compound & space group & method & result \\
\hline
CdHfO3 & R-3 & PBEsol & unit cell volume (hexagonal axes, 30 atoms) 390.0 Å³; volume per atom 13.00 Å³ \\
manganese distannide (MnSn2) & I4/mcm & r2SCAN+D3 & unit cell volume 246.7 Å³; number of atoms in the cell 12 \\
ordered Al0.25In0.75Sb & P-43m & PET-OMAD-S (machine-learned potential) & unit cell volume 264.6 Å³; number of atoms in the cell 8; volume per atom 33.08 Å³ \\
ruthenium germanide (RuGe) & Pm-3m & rev-vdW-DF2 & unit cell volume (Z = 1) 28.27 Å³ \\